First-principles data

Crystal  Space group  Case  Functional  Remark  E$_{surf}$ [J m⁻²]
tetragonal Cd$_2$SiAs$_2$Br$_2$(101) surface  I-42d  -  r2SCAN+rVV10  perhaps lowered by a distortion  0.48
monoclinic FeLi$_4$SbO$_6$(021) surface  C2  -  r2SCAN+U  -  1.09
monoclinic RuGdO$_4$(001) surface  P2$_1$/c  thickness t = 3.6 Å  PBEsol+SOC  not the ground state  0.99
monoclinic Au$_2$PdV$_3$(010) surface  C2/m  -  r²SCAN  -  1.44
La3AlCrS7  P21  (001) surface, ending in S over S and La  r²SCAN  -  0.77
Ba6Ir5Te16  C2/m  (001) surface  r²SCAN  -  0.14
hexagonal Sn$_2$Pt$_4$YCa(11-20) surface  P-6m2  thickness t = 11.3 Å  r2SCAN+SOC  doubtful: it includes the strain energy of another functional's geometry  1.19
orthorhombic RhTaGe(100) surface  Pnma  outermost layer Ta, subsurface Rh  r²SCAN  -  2.78
hexagonal GaV$_4$C$_3$(10-10) surface  P6$_3$/mmc  outermost layer Ga (out of V$_2$GaC$_2$), subsurface 2 V (out of V$_4$C$_2$), 2 C (out of V$_2$GaC$_2$), V$_2$Ga (out of V$_2$GaC$_2$), V$_2$C$_2$ (out of V$_4$C$_2$), V$_2$C$_2$ (out of V$_2$GaC$_2$) and V$_2$GaC$_2$  r²SCAN  -  2.02
YAu2  I4/mmm  (001) surface, 17.9 Å film  GGA-PBEsol  -  1.44
Pt5Ge  C2/m  (110) surface, 13.4 Å film  r2SCAN+SOC  doubtful: it includes the strain energy of another functional's geometry  1.53
orthorhombic GdSr$_2$O$_4$(010) surface  Pbam  thickness t = 15.1 Å  HSE  doubtful: it includes the strain energy of another functional's geometry  0.91
orthorhombic GaZn$_3$Pt$_4$(100) surface  Pmmm  -  r2SCAN+rVV10  -  1.74
K2Sr6Cd7Ge39  R3  (10-11) surface  r2SCAN+rVV10  may be polar  0.77
tetragonal HfTiCN(110) surface  P4/mmm  thickness t = 4.4 Å  PET-OMAD-S (machine-learned potential)  -  1.67
tetragonal CeS$_2$(100) surface  P4/nmm  thickness t = 8.0 Å  r2SCAN+SOC  doubtful: it includes the strain energy of another functional's geometry  0.30
orthorhombic VAgRb$_2$Se$_4$(011) surface  Fddd  -  r2SCAN+rVV10  -  0.23
Pd5Au2Zn2  C2/m  (010) surface, 7.9 Å film  r²SCAN  -  1.46
La5Au2  C2/c  (100) surface, ending in La over Au  r²SCAN  -  0.86
monoclinic SnLi$_2$Se$_3$(111) surface  Cc  -  r2SCAN+rVV10  -  0.48
orthorhombic CuCaP$_2$(100) surface  Cmcm  thickness t = 10.2 Å  HSE  doubtful: it includes the strain energy of another functional's geometry  0.90
CaF2-type NiSi$_2$(331) surface  -  NSP calculation  r²SCAN  -  1.24
monoclinic Li$_2$O$_2$(20-1) surface  C2/m  outermost layer Li, subsurface O  r²SCAN  -  0.69
orthorhombic PdMn$_6$Ta(102) surface  Amm2  -  r²SCAN  -  1.75
orthorhombic SiS$_2$(110) surface  Pna2$_1$  thickness t = 13.9 Å  HSE  -  0.58
monoclinic Be$_2$MgS$_3$(010) surface  Cc  thickness t = 10.9 Å  LAK  doubtful: it includes the strain energy of another functional's geometry  0.67
monoclinic AgCaSr(010) surface  C2/m  thickness t = 8.7 Å  PET-OMat-S (machine-learned potential)  -  0.44
orthorhombic Pb$_3$O$_4$(100) surface  Pbam  thickness t = 17.0 Å  GGA-PBEsol  -  0.30
orthorhombic AlZn$_5$Y$_6$(010) surface  Cmmm  thickness t = 15.0 Å  GGA-PBEsol  -  1.15
tetragonal CdTl$_2$GeS$_4$(001) surface  I-42m  thickness t = 6.5 Å  DFT-LDA  doubtful: it includes the strain energy of another functional's geometry  0.97
tetragonal Sn$_4$CaTe$_5$(114) surface  I4/mmm  -  r2SCAN+rVV10  -  0.38
monoclinic La$_6$P$_5$S(010) surface  C2/m  thickness t = 18.9 Å  GGA-PBEsol  -  1.42